Simulation summary

crystal & space group & theory & remark & result & observed \\
\hline
monoclinic Cu4AuAl & C2/m, #12 & r2SCAN meta-GGA & - & E_above_hull 13 meV atom⁻¹; atomization energy per atom 3.92 eV per atom; total density of states (TDOS) at E_F 0.29 per eV per atom; γ_bare 4.14 mJ/(mol K²); density ρ 10.22 g/cm^3; DFT+SOC formation energy -0.160 eV per atom & - \\
hexagonal Fr3AuPo & P63/m, #176 & r²SCAN+rVV10 & - & E_above_hull 15 meV atom⁻¹; total density of states (TDOS) at E_F 0.15 per eV per atom; γ_bare 1.80 mJ/(mol K²); density ρ 7.18 g/cm^3; DFT+SOC formation energy -0.702 eV per atom & - \\
amorphous Zr67Ti33 & - & r2SCAN meta-GGA & a learned potential made the glass; some cells are partly ordered & total density of states (TDOS) at E_F 1.2 per eV per atom; bare Sommerfeld coefficient 3.5 ×10⁻⁴ k_B/K per atom & - \\
trigonal LaCoSeO6 & P312, #149 & r²SCAN+U & - & entropy of lattice vibrations at 50 K 9.9 J/(mol K); entropy of lattice vibrations at 100 K 36.0 J/(mol K); entropy of lattice vibrations at 200 K 94.5 J/(mol K); entropy of lattice vibrations at 298 K 150.3 J/(mol K); entropy of lattice vibrations at 600 K 279.9 J/(mol K); entropy of lattice vibrations at 1000 K 387.9 J/(mol K) & - \\
orthorhombic Ca2Sc2O5 & Cmcm, #63 & PET-MAD, harmonic, on a structure that the potential relaxed and DFT didn't & - & upper edge divided by lower edge of the lowest-frequency gap in the phonon spectrum computed with a machine-learning force field (1 without a gap) 1; zero-point energy from a machine-learned potential 61.9 meV atom⁻¹; MLIP vibrational entropy S_vib at 298 K 164.7 J/(mol K) & - \\
CaMo6S8 & R-3 & r2SCAN meta-GGA & - & C_V at 50 K 68 J/(mol K); C_V at 100 K 171 J/(mol K); C_V at 200 K 292 J/(mol K); C_V at 298 K 333 J/(mol K); C_V at 600 K 363 J/(mol K); C_V at 1000 K 370 J/(mol K) & - \\
SnSSe & I212121 & r2SCAN meta-GGA & - & lowest optical-branch frequency at the BZ center (negative for an imaginary mode) 42.59 cm-1; mean linear expansion coefficient α at room temperature 15.20 10⁻⁶/K; mean Gruneisen parameter ⟨γ⟩ (300 K) 0.432; C_p at room temperature 70.05 J/(mol K); entropy at 298.15 K 114.90 J/(mol K) & - \\
orthorhombic Sb2Te3 (diantimony tritelluride) & Fdd2, #43 & r²SCAN+rVV10 & - & E_above_hull 92 meV atom⁻¹; atomization energy per atom 2.66 eV per atom; total density of states (TDOS) at E_F 0.04 per eV per atom; γ_bare 0.50 mJ/(mol K²); density ρ 6.22 g/cm^3; DFT+SOC formation energy -0.028 eV per atom & Sb2Te3 (R-3m): cohesive energy = 2.53 eV per atom (heats of formation), density = 6.5 g/cm³ (300 K); Sb2Te3 (rhombohedral, R-3m): formation enthalpy = -56.5 kJ/mol (298 K) \\